First-principles data

orthorhombic Fe10OF19 (Amm2) was studied in r2SCAN+U, where its cell volume (Z = 2) equals 727.8 Å³. Within r²SCAN, tetragonal LiLaMg2 (P42/mmc) is found to have a cell volume (8 atoms) of 206.7 Å³. cubic ordered Mg0.25Cd0.75Se (P-43m) was studied in LAK, where its unit-cell volume (8 atoms) equals 235.4 Å³. trigonal ordered MoAs0.25P1.75 (P3m1) was studied in PET-OMAD-S (machine-learned potential), where its unit-cell volume equals 194.6 Å³ and its number of atoms in the cell equals 12. FeCo2Pt (P4mm) was studied in PET-OMat-S (machine-learned potential), where its unit cell volume (4 atoms) equals 49.81 Å³. rock-salt calcium monoselenide was studied in r2SCAN+rVV10, where its volume of the conventional unit cell (Z = 4) equals 206.2 Å³ and its volume per atom equals 25.78 Å³. rhombohedral HfSnSi4CGe5 (R3) was studied in GGA-PBEsol, where its cell volume (hexagonal axes) equals 701.3 Å³ and its number of atoms in the cell equals 36. Within GGA-PBE, cubic CsHgCl3 (Pm-3m) is found to have a unit cell volume (5 atoms) of 157.6 Å³.